Calculated properties

Q: What does r2SCAN with HSE06 band edges give for an arsenic substitutional on oxygen in quartz (SiO2) (space group P3221, No. 154) (at the defect's most favorable μ limit) (remark: further charges may be stable)?
A: The defect formation energy at mid-gap is 2.88 eV.

Task: estimate the DFT-r2SCAN result for CaPt2Al9 (space group I41/amd, No. 141).
Answer: resistivity–mean free path product along the worst axis 43.9 ×10⁻¹⁶ Ω m²

Task: estimate the DFT-r2SCAN result for CaAu5In (space group I-4m2).
Answer: average imaginary part of the interband relative permittivity (800–2500 nm) 43

Task: estimate the r2SCAN+rVV10 with HSE06 band edges result for orthorhombic PdSe2(001) on an orthorhombic LaOS(201) substrate.
Answer: band offset VBM(film) − VBM(substrate) -0.05 eV